Simulation summary

[r2SCAN meta-GGA] La5Si3 (P63/mcm): density = 5.36 g/cm³; vs lab value: La5Si3 (I4/mcm): density = 5.828 g/cm³ (X-ray)
[r2SCAN+rVV10 with HSE06 band edges] WTeSe on ZrS2: electron barrier from the lower sheet into the upper = 1.00 eV